We ran DFT-HSE06 on Al on Hf's site next to Y on Zr's site in HfZrO4 (Pc) (an ordered alloy) (remark: the host may rearrange around Al_Hf–Y_Zr(0)) and found that its transition level (0/2-) above Ev is 1.49 eV and its transition level (0/2-) below Ec is 4.10 eV.
We ran DD-RSH-CAM on cubic HgCd3Se4 (P-43m) and found that its bandgap calculated with the DD-RSH-CAM functional is 1.50 eV.
We ran DFT-r2SCAN on non-crystalline HfO2-MgO (molar ratio 75:25) (remark: a learned potential made the glass) and found that its static relative permittivity is 17.771.
We ran DFT-r2SCAN on trigonal Ti3Cu4In2 (P-3m1) and found that its G is 56.9 GPa, its E-modulus is 148 GPa, its Poisson ratio is 0.30, its volumetric mass density is 7.59 g/cc, its bulk modulus (K) is 125 GPa and its universal anisotropy is 1.6.
When tetragonal Zr3Sc2Zn (P4/mmm) is calculated with r²SCAN+D3(BJ)-ATM, the N(E) within ~0.2 eV of EF is 1.151 states/eV per atom.
We ran DFT-r2SCAN on orthorhombic Ca4Pt3Ag (Pmm2) and found that its V/N is 24 Å³/atom.
When monoclinic Li2Cr2PaO7 (Cm) is calculated with r²SCAN+U, the magnetic moment is 0.4 Bohr magnetons per atom.
We ran DFT-r2SCAN on tetragonal K2Na(NH2)3 (P42/m) and found that its average phonon frequency of the K atoms is 111 1/cm, its average phonon frequency of the Na atoms is 198 1/cm, its average phonon frequency of the N atoms is 368 1/cm and its average phonon frequency of the H atoms is 1520 1/cm.
When I4/mmm KAgO(110) on Cmcm Ta3N5(001) is calculated with r²SCAN+rVV10 with HSE06 band edges, the ΔEv (KAgO relative to Ta3N5) is -2.01 eV and the ΔEc (KAgO relative to Ta3N5) is -1.28 eV.
When orthorhombic ScZr5Ru6 (Cmmm) is calculated with DFT-r2SCAN, the spectral reflectance R(λ) at 450 nm is 47 %, the spectral reflectance R(λ) at 550 nm is 48 %, the spectral reflectance R(λ) at 633 nm is 55 % and the spectral reflectance R(λ) at 650 nm is 55 %.
When a-Fe76Y10Co8B6 is calculated with DFT-r2SCAN (remark: a learned potential made the glass), the cv (harmonic, 500 K) is 0.425 kJ/(kg K) and the cv (harmonic, 600 K) is 0.430 kJ/(kg K).
When MgAl2C2(10-11) on top of NaI(110) is calculated with r²SCAN+rVV10 with HSE06 band edges, the ΔEv (MgAl2C2 relative to NaI) is 2.13 eV and the ΔEc (MgAl2C2 relative to NaI) is 0.19 eV.
When hexagonal LaP3O9·3H2O (P-6) is calculated with DFT-r2SCAN, the position of the strongest infrared absorption band is 1024 1/cm, the intensity of the strongest IR band is 3485 km/mol, the combined IR intensity of all vibrational modes is 15577 km/mol and the largest ωLO among the polar modes is 3738 1/cm.
When SnSiC2 (R3m) is calculated with vdW-DF (remark: doubtful: it includes the strain energy of another functional's geometry), the enthalpy of formation is 0.9 eV atom⁻¹.
We ran DFT-r2SCAN on the (001) facet of monoclinic BaMo2TeO9 (outermost layer O, subsurface Te, from the bulk band edges) and found that its surface ionization potential (IP) is 8.1 eV.
We ran DFT-r2SCAN on the (121) surface of Na2HfSi2O7 (P-1) and found that its γ_surf is 1.2 J/m2.